r2SCAN+D3(BJ)+SOC gives CsKAgSb (P21/m) a conventional cell volume (Z = 2) of 294.5 Å³.